Task: estimate the r2SCAN meta-GGA result for Ca2O6SbSc (P2_1/c, No. 14).
Answer: per-atom electron population of the occupied O(2p) states 5.2 and mean energy of the filled oxygen 2p states measured from the valence band edge -1.60 eV

Task: estimate the r2SCAN meta-GGA result for AgBa2Pt (P2_1/m, No. 11).
Answer: Ba 5d contribution to N(EF) in states per eV per Ba atom 0.69, Pt 5d contribution to N(EF) in states per eV per Pt atom 0.10 and Ag 4d contribution to N(EF) in states per eV per Ag atom 0.022

Task: estimate the r2SCAN+rVV10 result for W substituting for Mo in TiMoS2Te2 (P-6m2) (1 in 4).
Answer: DOS within ~0.4 eV of EF 0.593 states/eV per atom, spin polarisation of the electronic states near the Fermi level 8.70 %, total spin moment ms of the cell 0.450 Bohr magnetons and maximum local spin moment 0.115 Bohr magnetons

Task: estimate the r2SCAN+U+rVV10 result for Br6Cd2Mn (P-31m, No. 162).
Answer: average volume per atom 28 Å³ per atom

Q: What does r2SCAN meta-GGA give for GaZn2Zr2 (C2/m, No. 12)?
A: The per-atom electron population of the occupied Ga(4p) states is 3.0 and the gallium 4p band centre (filled states only, Fermi level at zero) is -2.69 eV.

Q: What does MACE-MPA-0 (machine-learned potential) give for Mo2Sb3 (C2/m, No. 12)?
A: The lowest q = 0 optical phonon frequency ν_opt (minus sign if imaginary) is 70.52 cm⁻¹.

Task: estimate the r2SCAN+rVV10 result for La4SbAs3 (Pmmm).
Answer: enthalpy of formation -1.7 eV per atom

Q: What does r2SCAN + SOC give for holes in Ag2O3 (silver(III) oxide) (Fdd2, No. 43) (remark: The undoped crystal's own electrons and holes change the coefficient by 10 μV/K or more up to 10¹⁹ per cm³ at 600 K and up to 10²⁰ at 900 K, and the second set's often at heavier doping and lower temperature too. Those values, of which some even have their sign reversed, hang on the gap, and on giving electrons and holes the same relaxation time. r2SCAN usually makes a gap too narrow. HSE06 gives these bands a gap of 1.71 eV)?
A: The maximum S²σ/τ at 300 K is 15 ×10¹⁰ W/(m K² s), the maximum S²σ/τ at 600 K is 22 ×10¹⁰ W/(m K² s) and the maximum S²σ/τ at 900 K is 21 ×10¹⁰ W/(m K² s).

Task: estimate the r2SCAN meta-GGA result for AgO4VZn (I-4, No. 82).
Answer: maximum thickness-shear electromechanical coupling coefficient k² 5.8 %, largest effective transverse piezoelectric coefficient of a clamped film 0.41 C/m² and largest energy harvesting figure of merit e31,f²/ε 2.0 GPa

Task: estimate the r2SCAN+rVV10 result for C11H6ClN4O3Re (P-1, No. 2).
Answer: formation energy relative to the convex hull 254 meV atom⁻¹, crystal binding energy relative to isolated atoms 5.47 eV per atom, D_calc 2.56 g/cc and spin-orbit-corrected formation energy per atom -0.236 eV per atom

Q: What does r2SCAN+U give for FMn6O11 (Cm, No. 8)?
A: The magnetization is 0.48 T.

Task: estimate the r2SCAN + SOC result for holes in tetragonal sodium thiophosphate (P-42_1c, No. 114).
Answer: maximum S²σ/τ at 300 K 14 ×10¹⁰ W/(m K² s), maximum S²σ/τ at 600 K 36 ×10¹⁰ W/(m K² s) and maximum S²σ/τ at 900 K 47 ×10¹⁰ W/(m K² s)

Q: What does DFT (PBEsol) give for Ag2InGaO4 (Pmma)?
A: The electron effective mass m* is 0.30 m₀.

Q: What does HSE06 + SOC give for ZnSe0.25Te0.75/Zn0.125Mg0.875Se on a (001) InP substrate?
A: The Ec(Zn0.125Mg0.875Se) - Ec(ZnSe0.25Te0.75) is -0.172 eV, the Ev(ZnSe0.25Te0.75) - Ev(Zn0.125Mg0.875Se) is 1.604 eV, the calculated band gap of ZnSe0.25Te0.75 is 1.864 eV and the calculated band gap of Zn0.125Mg0.875Se is 3.296 eV.

Q: What does G0W0+BSE give for AsNO (Cc, No. 9) (using the PNO cell parameters)?
A: The exciton binding energy (lowest direct state) is 0.552 eV, the optical gap (lowest bright exciton) is 5.181 eV and the n_BSE(589 nm) is 2.057.

Q: What does r2SCAN + SOC give for holes in BaO2 (C2/c)?
A: The Seebeck coefficient S at T = 300 K and doping concentration 1e+18 cm⁻³ is 756 μV K⁻¹, the Seebeck coefficient S at T = 300 K and doping concentration 1e+19 cm⁻³ is 558 μV K⁻¹, the Seebeck coefficient S at T = 300 K and doping concentration 1e+20 cm⁻³ is 360 μV K⁻¹ and the Seebeck coefficient S at T = 300 K and doping concentration 1e+21 cm⁻³ is 173 μV K⁻¹.

Task: estimate the r2SCAN meta-GGA result for K2ZrO3 (Pnma).
Answer: rigidity modulus 25.0 GPa, modulus of elasticity 64.4 GPa, ν 0.29, D_calc 3.38 g/cc, bulk modulus of elasticity 48.8 GPa and universal elastic anisotropy index 1.2
In the lab, it shows a density of 3.3 g/cm³ (single crystal, X-ray density, X-ray diffraction).

Q: What does r2SCAN meta-GGA give for CaMgY2 (P4/mmm, No. 123)?
A: The enthalpy of formation is 0.0 eV per atom.

Task: estimate the r2SCAN+rVV10 result for amorphous Sn-Hf-O (cation ratio Sn:Hf = 71:29) (remark: a learned potential made the glass).
Answer: material density 7.34 g/cc

Task: estimate the r2SCAN meta-GGA result for β-osmium tetraphosphide (P-1, No. 2).
Answer: average self-force constant of Os 350 N/m and average self-force constant of P 269 N/m

Task: estimate the r2SCAN with HSE06 band edges result for a hydrogen interstitial defect in CuNbO3 (P2_1/c, No. 14) (under the most favorable growth conditions for the defect).
Answer: charge-state +1 formation energy (EF at the VB maximum) -0.14 eV, charge-state 0 formation energy (EF at the VB maximum) 1.67 eV and charge-state -1 formation energy (EF at the VB maximum) 4.12 eV

Task: estimate the r2SCAN meta-GGA result for N3Sc4Si (P6_3/mmc, No. 194).
Answer: L* 68, colour parameter a* 7, CIELAB b* (+ yellow, − blue) 4 and CIELAB chroma C* 8

Task: estimate the DFT (PBEsol) result for K2Sb2Th (P-3m1, No. 164) (remark: doubtful).
Answer: hole effective mass mh* harmonically averaged over directions 0.441 m₀

Q: What does r2SCAN meta-GGA give for Ir3Tm5 (P6_3/mcm, No. 193) (remark: metallic, and in good metals electrons carry most of the heat)?
A: The K/μ is 3.02, the longitudinal wave velocity is 3.28 km/s, the transverse elastic wave velocity vt is 1.57 km/s, the average speed of sound is 1.77 km/s, the TD is 188 K and the minimum phonon thermal conductivity is 0.46 W/m·K.

Task: estimate the r2SCAN+rVV10 result for P213 CoSi(111) on P41212 MgAs4(100).
Answer: closest atomic contact across the interface 2.21 angstrom and interfacial dipole energy 0.66 eV

Q: What does HSE06 hybrid DFT give for Cl2Cs2I4Pu (C2/m, No. 12)?
A: The calculated band-gap energy is 1.6 eV.

Q: What does r2SCAN+rVV10 give for AlGaSTe (P3m1, No. 156)?
A: The formation energy relative to the convex hull is 107 meV atom⁻¹, the crystal binding energy relative to isolated atoms is 3.73 eV per atom, the D_calc is 4.08 g/cc and the spin-orbit-corrected formation energy per atom is -0.632 eV per atom.

Task: estimate the HSE06 hybrid DFT result for CrMgMn3O8 (C2/m, No. 12).
Answer: max abs(m) in Mn atomic spheres 3.33 Bohr magnetons and max abs(m) in Cr atomic spheres 2.46 Bohr magnetons

Q: What does r2SCAN meta-GGA give for AlGa6Sn (P4/mmm, No. 123)?
A: The average volume per atom is 19 Å³ per atom.

Task: estimate the r2SCAN+rVV10 result for BaBr5K2Li (Cmc2_1, No. 36).
Answer: electron DOS mass mde 0.89 m₀, effective density of states in the conduction band at 300 K 2.1e+19 per cm³, gap to the next-higher conduction band 0.17 eV, hole eff. mass 4.1 m₀, hole density-of-states effective mass 4.1 m₀ and effective DOS Nv (T = 300 K) 2.1e+20 per cm³

Task: estimate the r2SCAN+rVV10 result for F8Ge2Np (C2/m, No. 12).
Answer: mean Bader charge on neptunium atoms 2.84 e, mean Bader charge on germanium atoms 1.53 e and mean Bader charge on fluorine atoms -0.74 e

Task: estimate the DFT (PBEsol) result for Ni6SiV (P4/mmm, No. 123).
Answer: a 3.489 angstrom, c lattice constant 6.949 angstrom, D_calc 8.463 g/cc and average nearest-neighbor distance ⟨dNN⟩ 2.461 angstrom